DFT results

Q: What does r2SCAN with independent particles and G0W0's gap give for orthorhombic CaTiO3 [Pnma] (gap: G0W0, wavelength: 589, thickness: 500)?
A: The variation of the optical absorption onset with polarisation is 0.01 eV, the α at λ = 589 nm is 0.00 per μm, the independent-particle electronic dielectric constant is 4.83 and the Abbe number (ν_d) is 22.0.
Experiment gives it an electronic permittivity of 6 (from n squared).

Q: What does r2SCAN+rVV10 with independent particles and HSE06's gap give for KB2PO6 [Cc] (gap: HSE06, wavelength: 250, thickness: 500)?
A: The variation of the optical absorption onset with polarisation is 0.45 eV, the α at λ = 250 nm is 0.00 per μm, the photovoltaic efficiency limit for an absorber thickness of 500 nm is 0.0 %, the independent-particle electronic dielectric constant is 2.24 and the Abbe number (ν_d) is 88.9.